Compound  Symmetry  System  Theory  Result
monoclinic Sr2SnSbAs  P21/m  temp. 300 K  r2SCAN+rVV10  cubic anharmonic force as a percentage of the harmonic force at classical thermal displacements 20; four-phonon percentage of the total scattering rate of heat-carrying phonons 6; coherence contribution to lattice thermal conductivity in percent 6
hexagonal La3LuBeS7  P63  temp. 300 K  r2SCAN meta-GGA  cubic anharmonic force as a percentage of the harmonic force at classical thermal displacements 17; four-phonon percentage of the total scattering rate of heat-carrying phonons 5; coherence contribution to lattice thermal conductivity in percent 11
monoclinic CaN  C2/m  temp. 300 K  r2SCAN meta-GGA  cubic anharmonic force as a percentage of the harmonic force at classical thermal displacements 20; coherence contribution to lattice thermal conductivity in percent 3
B2 ruthenium aluminide  -  temp. 300 K  r2SCAN meta-GGA  cubic anharmonic force as a percentage of the harmonic force at classical thermal displacements 14; four-phonon percentage of the total scattering rate of heat-carrying phonons 10; coherence contribution to lattice thermal conductivity in percent 0.00